First-principles data

Ba$_{6}$As$_{2}$SeS (P2$_{1}$/c, #14) / HSE06 / calculated direct band gap: 0.45 eV
La$_{6}$AuSn$_{2}$ (P$\bar{6}$2m, #189) / r2SCAN / elastic constant C$_{11}$: 65.3 GPa / elastic constant C$_{12}$: 33.4 GPa / elastic constant C$_{13}$: 40.1 GPa / elastic constant C$_{33}$: 62.6 GPa / elastic constant C$_{44}$: 23.4 GPa